Calculated properties

Zn2Si (Immm) / r²SCAN (remark: doubtful: two programs disagree under PBEsol) / mean carrier speed at the Fermi energy 13.23 10⁵ m/s